r2SCAN predicts that Rb<sub>2</sub>Na<sub>3</sub>(N<sub>3</sub>)<sub>5</sub> (P-1) has a unit cell volume of 327.4 Å³ and a number of formula units Z of 1.

LDA predicts that the gallium aluminum nitride Ga<sub>4</sub>AlN<sub>5</sub> (I-4m2) has a unit cell volume of 220.1 Å³, a number of formula units Z of 2 and a volume per atom of 11.01 Å³.

LDA predicts that CdCl2-type CdBr<sub>2</sub> has a unit cell volume (hexagonal axes, Z = 3) of 242.6 Å³.

MACE-MPA-0+D3(BJ) (machine-learned potential) predicts that BiSb<sub>3</sub>Se<sub>6</sub> (Cm) has a unit cell volume (Z = 2) of 534.1 Å³.

r2SCAN+rVV10 predicts that Ba2CuO2Br (R-3m) has a unit cell volume (hexagonal axes, Z = 3) of 462.1 Å³.

r2SCAN+D4 gives Ge<sub>3</sub>Ir<sub>2</sub>Te<sub>3</sub> (R-3) a unit cell volume (hexagonal axes) of 1087 Å³ and a number of atoms in the cell of 48.

PBE gives WZ InP a unit cell volume (Z = 2) of 105.3 Å³.

r2SCAN gives the potassium iridium arsenide KIr<sub>4</sub>As<sub>3</sub> (P4/mmm) a unit cell volume of 153.4 Å³ and a number of atoms in the cell of 8.

r2SCAN+rVV10 gives ReO2F (Cmmm) a unit cell volume (16 atoms) of 225.3 Å³.

r2SCAN+U gives CrPaO4 (Pbcn) a unit cell volume (Z = 4) of 299.3 Å³.

PBEsol predicts that La<sub>3</sub>PAs<sub>2</sub> (Immm) has a unit cell volume of 334.8 Å³ and a number of atoms in the cell of 12.

r2SCAN predicts that ZrGe<sub>4</sub>O<sub>10</sub> (P-1) has a unit cell volume of 299.7 Å³, a number of formula units Z of 2 and a volume per atom of 9.990 Å³.